Computed values

We ran DFT-PBEsol on intermetallic CoAgCu3 (Imm2) and found that its cell volume V is 122.9 Å³ and its number of atoms in the cell is 10.
We ran DFT (r2SCAN) on the calcium magnesium silicide CaMgSi (I4/mmm) and found that its cell volume V is 280.8 Å³ and its number of atoms in the cell is 12.
We ran PBE+U on intermetallic EuNi4Cd4 (P63/mmc) and found that its cell volume V is 342.9 Å³ and its number of formula units Z is 2.
We ran DFT-PBE on anatase (TiO2) and found that its cell volume V is 140.2 Å³ and its number of atoms in the cell is 12.
We ran DFT (r2SCAN) on intermetallic MoCu6Zn (P4/mmm) and found that its cell volume V (8 atoms) is 98.80 Å³.
When the cadmium magnesium selenide CdMgSe2 (Pmc21) is calculated with DFT-PBEsol, the cell volume V is 217.0 Å³ and the number of formula units Z is 2.
We ran DFT (r2SCAN) on intermetallic LaIrPdSn2 (P4/nmm) and found that its cell volume V (10 atoms) is 224.4 Å³.
We ran B3LYP on GaIn8Si7O28 (Cm) and found that its cell volume V (88 atoms) is 1096 Å³.
When intermetallic TiAlMoNi (Cmm2) is calculated with MACE-MPA-0 (machine-learned potential), the cell volume V (Z = 6) is 336.7 Å³.
We ran DFT (r2SCAN) on the protactinium nitride PaN2 (C2/m) and found that its cell volume V (12 atoms) is 161.5 Å³.
We ran DFT-PBEsol on the silver niobium selenide AgNbSe3 (Cmcm) and found that its cell volume V is 408.6 Å³ and its number of atoms in the cell is 20.
When CuKGeS3 (C2/c) is calculated with DFT (r2SCAN), the cell volume V is 2172 Å³ and the number of atoms in the cell is 96.